Calculated properties

With GGA-PBEsol, we obtain for Mg3Pt2Cd2 [R-3m] a cell volume (hexagonal axes, 21 atoms) of 393.4 Å³. Calculations on CuGaN2Se6 [P-31c] with rev-vdW-DF2 yield a cell volume of 377.5 Å³ and a number of formula units Z of 2. Calculations on MgNbCu2 [Fm-3m] with PET-OMat-S (machine-learned potential) yield a cell volume (Z = 4) of 240.8 Å³. With PBE+D2, we obtain for Nb2Se5 [C2/m] a cell volume of 469.5 Å³ and a number of formula units Z of 2.